Within r²SCAN, Rb2ZrO3 (Cmc21, #36) is found to have a density of 4.39 g/cm³, an energy above competing phases of -48 meV/atom and a cohesive energy of 5.28 eV/atom.
Cs2HgI4 (P21/m, #11) was studied in r²SCAN+rVV10, where its density equals 4.90 g/cm³, its energy above competing phases equals -5 meV/atom and its cohesive energy equals 2.36 eV/atom.
BiSe2 (C2/m, #12) was studied in r²SCAN+rVV10, where its density equals 7.27 g/cm³, its energy above competing phases equals 41 meV/atom and its cohesive energy equals 2.97 eV/atom.
Within r²SCAN, Li5Sr2Cu3N4 (Pmmm, #47) is found to have a density of 3.95 g/cm³, an energy above competing phases of 38 meV/atom, a cohesive energy of 3.46 eV/atom and a states at Fermi level of 0.02 per eV per atom.
Within r²SCAN, V3S4 (C2/m, #12) is found to have a density of 4.01 g/cm³, an energy above competing phases of -38 meV/atom, a cohesive energy of 4.99 eV/atom and a states at Fermi level of 0.07 per eV per atom.
TlAgF6 (P42/m, #84) was studied in r²SCAN, where its density equals 4.90 g/cm³, its energy above competing phases equals 40 meV/atom and its cohesive energy equals 2.82 eV/atom.
Li2MgSi (P63mc) was studied in DFT-LDA, where its density equals 1.70 g/cm³ and its states at Fermi level equals 0.09 per eV per atom.
HgF2 (Fm-3m, #225) was studied in GGA-PBE, where its density equals 8.81 g/cm³, its energy above competing phases equals 13 meV/atom and its cohesive energy equals 2.22 eV/atom. Experiment gives it a cohesive energy of 2.25 eV per atom (heats of formation).
LuVB4 (P6/mmm, #191) was studied in r²SCAN, where its density equals 8.04 g/cm³, its energy above competing phases equals 33 meV/atom, its cohesive energy equals 6.40 eV/atom and its states at Fermi level equals 0.17 per eV per atom.
Within r²SCAN, Gd6ReC3 (C2/m, #12) is found to have a density of 8.53 g/cm³, an energy above competing phases of 319 meV/atom, a cohesive energy of 5.47 eV/atom and a states at Fermi level of 0.49 per eV per atom.
K2CuXeO6 (C2/m, #12) was studied in r²SCAN, where its density equals 3.23 g/cm³, its energy above competing phases equals 395 meV/atom and its cohesive energy equals 2.63 eV/atom.
Within r²SCAN, LiHfSe2 (P-3m1, #164) is found to have a density of 7.20 g/cm³, an energy above competing phases of -9 meV/atom, a cohesive energy of 4.72 eV/atom and a states at Fermi level of 0.34 per eV per atom.